First-principles data

compound, space group, theory, cell volume [Å³], number of atoms in the cell
TiBi2, Fddd, r2SCAN, 1166, 48